Computed values

YNbO4 (P21) was studied in SevenNet-l3i5 (machine-learned potential), where its cell volume V (12 atoms) equals 150.5 Å³.
InTi2 (I4/mmm) was studied in DFT-PBEsol, where its cell volume V (6 atoms) equals 108.5 Å³.